First-principles data

InAuMg in F-43m, Au-197 Mossbauer data; r2SCAN; Mössbauer quadrupole splitting of gold: 0.00 mm/s
PtCu2Au in Fm-3m, 197Au Mössbauer spectrum; r2SCAN; Mössbauer quadrupole splitting of gold: 0.00 mm/s
Sc12Ni6Au in Im-3, 197Au Mössbauer spectrum; r2SCAN; Mössbauer quadrupole splitting of gold: 0.00 mm/s